Calculated properties

* trigonal BaCa2Bi2 [No. 164]: r2SCAN+rVV10 gap slope with pressure -32.6 meV/GPa, calculated gap slope with log volume 0.98 eV, hydrostatic bulk modulus 29.9 GPa
* rhombohedral TlLuNb6Cl18 [No. 146]: DFT (r2SCAN) volume 24.7 Å³ per atom
* tetragonal WCo5Al4 [No. 123], (110) face, slab thickness = 7.8 Å: hybrid DFT (HSE06) (remark: doubtful: it includes the strain energy of another functional's geometry) surface energy 2.75 J/m²
* K2InTe2 [Cmc21]: r2SCAN+rVV10 mean Bader basin volume (K) 22.9 Å³, mean Bader basin volume (In) 29.9 Å³, mean Bader basin volume (Te) 54.8 Å³